DFT results

| formula | symmetry | theory | result |
|---|---|---|---|
| tetragonal LaMgZr₂ | P4mm | DFT (r2SCAN) | average La Bader charge 0.18 e; average Mg Bader charge 0.47 e; average Zr Bader charge -0.25 e |
| monoclinic HfK₃S₆U₂ | C2/m | DFT (r2SCAN) | average K Bader charge 0.79 e; average U Bader charge 1.87 e; average Hf Bader charge 2.10 e; average S Bader charge -1.37 e |
| monoclinic Al₉Ba₂Pd₃ | C2/c | DFT (r2SCAN) | average Ba Bader charge 0.96 e; average Pd Bader charge -2.57 e; average Al Bader charge 0.64 e |
| MnPd3Zn12 | P4/mmm | DFT (r2SCAN) | average Mn Bader charge 0.44 e; average Pd Bader charge -0.65 e; average Zn Bader charge 0.12 e |
| Li3MnNp3Se8 | R-3m | DFT (r2SCAN) | average Li Bader charge 0.91 e; average Mn Bader charge 1.21 e; average Np Bader charge 1.82 e; average Se Bader charge -1.18 e |
| monoclinic Ba₂Mg₃Pt₂ | C2/m | DFT (r2SCAN) | average Ba Bader charge 1.07 e; average Mg Bader charge 1.15 e; average Pt Bader charge -2.80 e |
| A15 GeTa₃ | - | DFT (r2SCAN) | average Ta Bader charge 0.37 e; average Ge Bader charge -1.11 e |
| monoclinic Ge₄La₃Rh₂ | C2/m | DFT (r2SCAN) | average La Bader charge 1.44 e; average Rh Bader charge -0.82 e; average Ge Bader charge -0.67 e |
| Na14Mn2O9 | P-3 | r2SCAN+U | average Na Bader charge 0.83 e; average Mn Bader charge 1.29 e; average O Bader charge -1.58 e |
| monoclinic BiCdI | P2₁/m | r2SCAN+rVV10 | average Bi Bader charge 0.00 e; average Cd Bader charge 0.50 e; average I Bader charge -0.50 e |
| tetragonal GaPd₂Pt | P4/mbm | DFT (r2SCAN) | average Pd Bader charge -0.14 e; average Pt Bader charge -0.54 e; average Ga Bader charge 0.83 e |
| orthorhombic NO₇Te₂ | Pnma | r2SCAN+rVV10 | average N Bader charge 0.93 e; average Te Bader charge 2.51 e; average O Bader charge -0.85 e |